Calculated properties

[r2SCAN meta-GGA] ferroelectric caesium dihydrogen phosphate: maximum thickness-shear-mode (TSM) coupling coefficient k² = 0.9 %, highest e31,f under substrate clamping = 0.09 C m⁻², maximum energy harvesting figure of merit = 0.16 GPa
[r2SCAN+rVV10 and r2SCAN] AgInGeS₄ (space group I4̄): maximum thickness-shear-mode (TSM) coupling coefficient k² = 5.1 %, highest e31,f under substrate clamping = 0.35 C m⁻², maximum energy harvesting figure of merit = 1.6 GPa
[r2SCAN+U and HSE06] BaNiF₅ (space group P2₁2₁2₁): maximum thickness-shear-mode (TSM) coupling coefficient k² = 0.3 %, highest e31,f under substrate clamping = 0.11 C m⁻², maximum energy harvesting figure of merit = 0.16 GPa
[r2SCAN+rVV10 and r2SCAN] ZnIn₃AsTe₄ (space group P1): maximum thickness-shear-mode (TSM) coupling coefficient k² = 0.5 %, highest e31,f under substrate clamping = 0.12 C m⁻², maximum energy harvesting figure of merit = 0.13 GPa
[r2SCAN+rVV10 and r2SCAN] ordered MoTe₀.₅Se₁.₅ (space group P3m1): maximum thickness-shear-mode (TSM) coupling coefficient k² = 0.4 %, highest e31,f under substrate clamping = 0.05 C m⁻², maximum energy harvesting figure of merit = 0.02 GPa
[r2SCAN and HSE06] MnGa₂SeS₃ (space group P1): maximum thickness-shear-mode (TSM) coupling coefficient k² = 0.9 %, highest e31,f under substrate clamping = 0.21 C m⁻², maximum energy harvesting figure of merit = 0.54 GPa
[r2SCAN meta-GGA] Ti₃Pt₄Sb₄ (space group I4̄2m): maximum thickness-shear-mode (TSM) coupling coefficient k² = 0.8 %, highest e31,f under substrate clamping = 0.33 C m⁻², maximum energy harvesting figure of merit = 0.56 GPa
[r2SCAN meta-GGA] Cu2GaBS4 (space group I-4): maximum thickness-shear-mode (TSM) coupling coefficient k² = 0.2 %, highest e31,f under substrate clamping = 0.13 C m⁻², maximum energy harvesting figure of merit = 0.2 GPa